Calculated properties

1. Ni4Pd in I4/mmm: r2SCAN meta-GGA mass density 9.86 g/cc, formation energy ΔEcp relative to the most competing phases 50 meV/atom, cohesive energy 4.50 eV/atom, N(EF) 1.30 per eV per atom
2. K3PdF6 in P21/c: r2SCAN meta-GGA effective density of states for holes at T = 300 K 1e+21 cm^-3, VB1–VB2 splitting in the spin channel of the VBM 0.00 eV, depth of the opposite-spin valence-band top below the VBM 1.21 eV
3. C14H15NO7 in P2_1: r²SCAN+rVV10 minimum H–O interatomic distance 0.97 angstrom, minimum C–H interatomic distance 1.08 angstrom, minimum C–N interatomic distance 1.29 angstrom, minimum C–O interatomic distance 1.35 angstrom, first-neighbor distance r(C–C) 1.37 angstrom
4. In4Ga4Se7Te in Pm, neutral indium vacancy (site 3 of 4), pure-element reservoirs, 32-atom supercell: HSE06+D3(BJ) (remark: doubtful: it includes the strain energy of another functional's geometry) ΔEf 3.0 eV